DFT results

Calculations on VPt7 (space group I4/mmm) with r2SCAN yield a local magnetic moment on V of 1.41 μ_B.

Calculations on C$_{18}$H$_{12}$F$_4$I$_2$N$_2$ (space group P$\bar{1}$, No. 2) with r2SCAN+rVV10 yield a rigidity modulus of 7.4 GPa, a Young's modulus (Y) of 19.0 GPa, a ν of 0.28, a mass density of 2.22 g cm⁻³, a modulus of hydrostatic compression of 10.9 GPa and a universal elastic anisotropy index of 14.

With r2SCAN+rVV10, we obtain for CsK2SbS4 (space group I-42m) a Sb 5p orbital occupancy per atom of 2.5, a S 3p orbital occupancy per atom of 4.9 and a centroid of the occupied S 3p PDOS (E$_{VBM}$ = 0) of -1.00 eV.

With HSE06, we obtain for CuGa$_2$AsSe$_2$ (space group I$\bar{4}$m2, No. 119) a magnetization M of 0.00 Bohr magnetons per atom.

Calculations on GeP$_2$ (space group Pa$\bar{3}$, No. 205) with MACE-MPA-0 (machine-learned potential) (remark: without LO-TO splitting) yield an ω$_{max}$(Γ) of 464 cm-1.

With r2SCAN + spin-orbit coupling, we obtain for Fe$_2$GaSi (space group P4/mmm, No. 123) an orbital contribution to the Fe magnetic moment with spins oriented along the c axis of 0.007 μ_B and an orbital moment μ$_L$ of Fe for spins parallel to the a axis of 0.008 μ_B.

With r2SCAN+rVV10, we obtain for C$_{15}$H$_{19}$NO$_4$ (space group P$\bar{1}$, No. 2) a density of states effective mass for electrons of 11 m₀, an electron effective density of states (Nc) at 300 K of 9.4e+20 per cm³, a gap to the next-higher conduction band of 0.00 eV, an effective hole mass of 6.5 m₀, an effective hole mass for density of states calculations of 8.7 m₀ and an effective DOS N$_v$ (T = 300 K) of 6.5e+20 per cm³.

With HSE06 + spin-orbit coupling, we obtain for holes in Al4(P2S6)3 (space group C2) a thermopower at 600 K for a doping level of 1e+18 cm⁻³ of 730 μV K⁻¹, a thermopower at 600 K for a doping level of 1e+19 cm⁻³ of 532 μV K⁻¹, a thermopower at 600 K for a doping level of 1e+20 cm⁻³ of 336 μV K⁻¹ and a thermopower at 600 K for a doping level of 1e+21 cm⁻³ of 153 μV K⁻¹.

With r2SCAN, we obtain for Ca$_2$Al$_6$O$_{11}$ (space group Pnnm, No. 58) an atomic volume of 11.3 Å³/atom.

With r2SCAN, we obtain for Ba2BiSbO6 (space group C2/m) an E_above_hull of 0.0 meV atom⁻¹, an E$_{coh}$ per atom of 4.83 eV/atom, a mass density of 7.41 g cm⁻³ and a SOC-corrected formation energy of -2.180 eV/atom.

Calculations on BaPu(AsO$_4$)$_2$ (space group C2/m, No. 12) with r2SCAN yield a heat of formation of -2.31 eV/atom.

Calculations on SrPd4Si (space group Pmma) with r2SCAN yield a real part of the dielectric function at 633 nm of -4.7 and an absorptive part ε$_2$ of the complex permittivity for 633 nm light of 19.

With r2SCAN, we obtain for elpasolite Cs2NaScF6 (space group Fm-3m) (remark: The zero-point shift is larger than 1.5 eV, far beyond any that we have tested, so it's doubtful) an rms deviation of cesium atoms from their equilibrium positions along one axis at 0 K of 4.3 pm and an rms deviation of cesium atoms from their equilibrium positions along one axis at 300 K of 11.3 pm.

With r2SCAN, we obtain for ScNb$_2$O$_6$ (space group P2$_1$/c, No. 14) a decomposition energy (negative if stable) of 45 meV atom⁻¹ and a D(E$_F$) of 0.17 per eV per atom.

With HSE06, we obtain for the (100) surface of PdCu8 (space group I4/mmm) (15.3 Å film) (remark: doubtful) a mean density of states in a window of roughly ±0.2 eV centred on E$_F$ of 0.273 states/eV per atom.

Calculations on PdIn (space group Pnma, No. 62) with TM yield a mean density of states in a window of roughly ±0.2 eV centred on E$_F$ of 0.362 states/eV per atom.

With r2SCAN + spin-orbit coupling, we obtain for holes in ZnSnSbAs (space group Cc) (remark: The undoped crystal's own electrons and holes change the coefficient by 10 μV/K or more up to 10¹⁸ per cm³ at 300 K, up to 10¹⁹ at 600 K and up to 10¹⁹ at 900 K, and the second set's often at heavier doping and lower temperature too. Those values, of which some even have their sign reversed, hang on the gap, and on giving electrons and holes the same relaxation time. r2SCAN usually makes a gap too narrow. HSE06 gives these bands a gap of 0.45 eV) a largest ratio of power factor to scattering time at 300 K of 5.0 ×10¹⁰ W/(m K² s), a largest ratio of power factor to scattering time at 600 K of 19 ×10¹⁰ W/(m K² s) and a largest ratio of power factor to scattering time at 900 K of 38 ×10¹⁰ W/(m K² s).

Calculations on MgZn2O3 (space group Cc) with WC yield a heat of formation of -1.94 eV/atom.

Calculations on LaTcO$_5$ (space group P4/nmm, No. 129) with r2SCAN yield a rigidity modulus of 9 GPa and a Young's modulus (Y) of 24 GPa.

Calculations on MgNiO$_2$ (space group R$\bar{3}$m, No. 166) (absolute temperature 600 K) with r2SCAN+U yield a cutoff frequency for 50% of the phonon heat transport of 130 cm-1 and a cutoff frequency for 90% of the phonon heat transport of 365 cm-1.

With r2SCAN, we obtain for AgZn$_2$WO$_6$ (space group P1, No. 1) an ω$_{max}$ of 887 cm-1, a highest longitudinal-optic mode frequency at the Brillouin zone centre of 880 cm-1, an average phonon wavenumber of 331 cm-1, a Θ$_D$ from the first moment of the phonon DOS of 635 K, a largest gap in the phonon spectrum of 84 cm-1 and a ZPE of 61.6 meV atom⁻¹.

Calculations on NbFeNi$_2$ (space group I4/mmm, No. 139) with r2SCAN yield a PDOS(E$_F$) of niobium 4d orbitals per eV per atom of Nb of 0.62, a PDOS(E$_F$) of iron 3d orbitals per eV per atom of Fe of 0.62 and a PDOS(E$_F$) of nickel 3d orbitals per eV per atom of Ni of 0.49.

With HSE06, we obtain for Ga$_3$AlNBi$_3$ (space group Pmm2, No. 25) a calculated band gap E$_g$ of 0.00 eV.

Calculations on BaAgSb (space group P6$_3$/mmc, No. 194) with r2SCAN and r2SCAN+rVV10 yield a high-frequency dielectric constant of 12.5, an ε$_0$ − ε$_∞$ of 7.16, a refr. index of 3.54, an optical birefringence of 0.819, an optical reflectivity at photon energies below E$_g$ of 0.313 and an electronic polarizability volume of 17.7 Å³ per formula unit.